tetragonal Ga$_2$GeSe [I-42d, No. 122] | DFT-r2SCAN | orientation-averaged linear CTE (1000 K): 9.6 ppm/K | orientation-averaged linear CTE (1300 K): 9.6 ppm/K
tetragonal CoSn$_2$ [I4/mcm, No. 140] | DFT-r2SCAN | orientation-averaged linear CTE (100 K): 12.9 ppm/K | orientation-averaged linear CTE (200 K): 16.1 ppm/K | orientation-averaged linear CTE (300 K): 16.9 ppm/K | orientation-averaged linear CTE (400 K): 17.2 ppm/K | orientation-averaged linear CTE (500 K): 17.4 ppm/K | orientation-averaged linear CTE (700 K): 17.5 ppm/K